Computed values

Boltzmann equation in the hybrid HSE06+D3 run on shcherbinaite (vanadium pentoxide) finished: ratio of maximum to minimum directional lattice thermal conductivity at 300 K from the Boltzmann transport equation with HSE06 = 3.90, off-diagonal share of the phonon thermal conductivity at 300 K calculated with HSE06 = 5.21 %, mode-averaged phonon linewidth normalized by frequency at 300 K with the HSE06 hybrid functional = 2.3 %, smallest principal value of the HSE06 BTE lattice thermal conductivity tensor at 300 K = 2.69 W/m-K, orientationally averaged κ_ph at T = 300 K from the BTE with HSE06 force constants = 6.53 W/m-K [experiment: thermal conductivity 4.4 W/(m K) (298 K)]
Boltzmann equation in the hybrid HSE06 run on Ru₃Ca₂O₈ (space group C2/m, #12) (remark: without scattering by spins, k-mesh untested) finished: ratio of maximum to minimum directional lattice thermal conductivity at 300 K from the Boltzmann transport equation with HSE06 = 2.06, smallest principal value of the HSE06 BTE lattice thermal conductivity tensor at 300 K = 7.74 W/m-K, directionally averaged HSE06 κ_L at 300 K = 11.6 W/m-K